DFT results

We ran r2SCANh on O40PoSr16W7 (space group P1, No. 1) and found that its unit cell volume (64 atoms) is 889.6 Å³.
When GaOPZn (space group P2_1/c, No. 14) is calculated with r2SCAN+rVV10, the conventional cell volume is 517.1 Å³ and the number of formula units Z is 8.
We ran vdW-DF2 on Cl2SSr2 (space group C2/m, No. 12) and found that its unit-cell volume is 312.5 Å³, its number of atoms in the cell is 10 and its volume per atom is 31.25 Å³.
We ran SevenNet-l3i5 (machine-learned potential) on ordered Mg0.75Hg0.25F2 (space group P2/m, No. 10) and found that its volume of the conventional unit cell is 152.6 Å³ and its number of atoms in the cell is 12.
When MgTe2Zn (space group R3m, No. 160) is calculated with vdW-DF-cx, the volume of the conventional unit cell (hexagonal axes) is 383.0 Å³ and the number of formula units Z is 3.
When BeCdSeTe (space group Pmm2, No. 25) is calculated with r²SCAN, the cell volume V (Z = 1) is 101.7 Å³ and the volume per atom is 25.43 Å³.
We ran PET-OMAD-S (machine-learned potential) on ordered Al3Si0.5Ge0.5 (space group P-6m2, No. 187) and found that its unit cell volume is 128.8 Å³ and its number of atoms in the cell is 8.
When cobalt aluminide (CoAl) (space group P2_13, No. 198) is calculated with HSE, the volume of the conventional unit cell is 93.23 Å³ and the number of atoms in the cell is 8.
When BaSe2 (space group C2221) is calculated with r2SCAN+rVV10, the cell volume (24 atoms) is 791.0 Å³.
When Zn2CdSe2Te (space group Cmc21) is calculated with optB86b-vdW, the unit-cell volume is 640.5 Å³ and the number of formula units Z is 4.
We ran GGA-PBEsol on CdPbSSe (space group P3m1, No. 156) and found that its volume of the unit cell (Z = 1) is 110.0 Å³.
When NbO8ScTaY (space group P2, No. 3) is calculated with GGA-PBEsol, the cell volume (Z = 1) is 143.7 Å³.
When C2INO (space group P-1, No. 2) is calculated with DFT-LDA, the cell volume (Z = 2) is 188.0 Å³.
We ran HSE on CsC2 (space group I4/mmm) and found that its cell volume V is 179.0 Å³ and its number of atoms in the cell is 6.
When CdZnSSe (space group P3m1) is calculated with GGA-PBE, the conventional cell volume is 98.55 Å³ and the number of atoms in the cell is 4.
We ran GGA-PBE on IrNi3Si8 (space group Cmmm, No. 65) and found that its unit cell volume is 338.7 Å³ and its number of atoms in the cell is 24.
When Ac3GeITe2 (space group I4_122, No. 98) is calculated with r2SCAN+rVV10, the volume of the conventional unit cell is 2322 Å³ and the number of atoms in the cell is 56.
When Al2NiRu (space group Fm-3m, No. 225) is calculated with r²SCAN, the cell volume V (16 atoms) is 199.8 Å³.
When C14H8O2 (space group P2_1/c, No. 14) is calculated with r2SCAN+D3(BJ), the unit cell volume is 450.8 Å³ and the number of formula units Z is 2.
When ordered Mg0.5Zn0.5Cu (space group Fm-3m, No. 225) is calculated with r²SCAN, the volume of the unit cell (16 atoms) is 216.5 Å³.
We ran GGA-PBEsol on indium antimonide (InSb) (space group Cmc2_1, No. 36) and found that its cell volume V is 277.0 Å³ and its number of formula units Z is 4.
We ran r²SCAN on HgIn2O4 (space group Fd-3m, No. 227) and found that its cell volume (56 atoms) is 799.1 Å³.
We ran PET-OMAD-S (machine-learned potential) on Hf5S6Ti (space group P-62m, No. 189) and found that its unit cell volume is 195.7 Å³ and its number of formula units Z is 1.
When AlCuLa (space group P-62m, No. 189) is calculated with r²SCAN, the unit cell volume is 192.3 Å³, the number of formula units Z is 3 and the volume per atom is 21.37 Å³.